{"formula": "Pmmn Cu3Sn(021) on Pm-3m Na3OCl(100)", "xc": "r2SCAN+rVV10", "remark": "this method failed a lab check: work of separation", "interfacial work of separation [J/m^2]": 1.08}
{"formula": "tetragonal Ta5Si3 (101) on tetragonal TiGa3 (101), coincidence cell 3", "xc": "r2SCAN+rVV10", "interfacial work of separation [J/m^2]": 4.18, "closest atomic contact across the interface [Å]": 2.56, "contact potential difference Φ(film) − Φ(substrate) [eV]": -0.570}
{"formula": "cubic Al (100) on rhombohedral CaSnF6 (11-20), coincidence cell 3", "xc": "r2SCAN+rVV10", "remark": "this method failed a lab check: work of separation", "interfacial work of separation [J/m^2]": 0.872}
{"formula": "I4/mmm ZrH2(112) on Pm-3m TlBr(110)", "xc": "r2SCAN+rVV10", "remark": "this method failed a lab check: work of separation", "interfacial work of separation [J/m^2]": 0.95}